DFT results

[r²SCAN+rVV10 with HSE06 band edges] gallium fluoride (10-14) (R-3c) covered by Si2CN4(100) (Aea2): valence offset (film less substrate) = 4.45 eV, conduction offset (film less substrate) = 2.46 eV
[DFT (r2SCAN)] TeO3 in R-3c, -4.5% biaxial strain in the (11-20) plane, other dimensions held: lowest optical phonon at the zone centre (negative if imaginary) = 227.2 cm⁻¹, mean electronic relative permittivity = 4.344, long-wavelength refractive index (mean over directions) = 2.084
[DFT (r2SCAN)] SrCu4P2 in P42/mnm: mean Bader basin volume (Sr) = 15.9 Å³, mean Bader basin volume (Cu) = 12.7 Å³, mean Bader basin volume (P) = 19.2 Å³
[GFN1-xTB (tight binding)] cobalt monosilicide in No. 62, biaxially strained by -1.2% in the (001) plane (remark: doubtful: it relaxed to a cell whose proportions differ from the given one's by over 8%): lowest optical phonon at the zone centre (negative if imaginary) = 124.2 cm⁻¹
[DFT (r2SCAN)] Mg3Al in Imm2: resistivity times mean free path along worst axis = 10.3 ×10⁻¹⁶ Ω m²
[r²SCAN+rVV10] Y4RuSe2 in No. 63: reflectance (450 nm) = 35 %, reflectance (550 nm) = 40 %, reflectance (633 nm) = 41 %, reflectance (650 nm) = 41 %
[DFT (r2SCAN)] PrMg2Cu9 in No. 194: field gradient Vzz (Mg) = -0.03 ×10²¹ V/m²
[DFT (r2SCAN)] La2Ge3Si in Imm2: absorption of a small sphere in water (400 to 700 nm) = 18 μm²/μm³, absorption of a small sphere in water (700 to 1350 nm) = 4.7 μm²/μm³
[DFT (r2SCAN)] LaRh2Ge2 in No. 129: states at the Fermi level = 0.57 per eV per atom
[DFT (r2SCAN)] MgZr2Cu3 in No. 164: resistivity times mean free path along worst axis = 25.5 ×10⁻¹⁶ Ω m²
[r²SCAN+rVV10] La2YAuTe5 in No. 36: polar well depth upper bound = 46.4 meV/atom, non-polar reference's energy above the crystal = 46.4 meV/atom
[r²SCAN+U shifted to the HSE06 gap] RbMnHP3O10 in No. 5: refractive index at long wavelengths = 1.60, electronic permittivity = 2.55, refractive index at 589 nm = 1.62, birefringence at long wavelengths = 0.097, birefringence at 589 nm = 0.120, Abbe number = 26